| Formula | Space group | Functional | Unit cell volume [Å³] | Number of formula units Z | Volume per atom [Å³] |
|---|---|---|---|---|---|
| CuIn$_{2}$O$_{4}$ | Fd$\bar{3}$m | PET-OMat-S (machine-learned potential) | 741.3 | 8 | 13.24 |